First-principles data

| compound | space group | method | result |
|---|---|---|---|
| rhombohedral W4Ta | R-3m | GGA-PBEsol | unit cell volume (hexagonal axes, 15 atoms) 240.4 Å³ |
| rhombohedral SrMg3In | R3m | r²SCAN | conventional cell volume (hexagonal axes) 2472 Å³; number of atoms in the cell 90; volume per atom 27.47 Å³ |
| monoclinic Ga4N3 | C2/m | HSE | unit cell volume 336.8 Å³; number of atoms in the cell 28 |
| rhombohedral Y2GeCl2 | R-3m | rev-vdW-DF2 | conventional cell volume (hexagonal axes) 390.9 Å³; number of atoms in the cell 15 |
| ZrIrCoAl | F-43m | mBEEF | cell volume V 238.0 Å³; number of atoms in the cell 16 |
| orthorhombic LuAt3 | Cmcm | PET-MAD-S 1.6+D3(BJ) (machine-learned potential) | cell volume (Z = 4) 640.9 Å³ |
| triclinic BaMg7Zn24O32 | P1 | r2SCANh | unit cell volume 768.0 Å³; number of formula units Z 1 |
| tetragonal Zr5AlPb2 | I4/mcm | r²SCAN | conventional cell volume (32 atoms) 715.0 Å³ |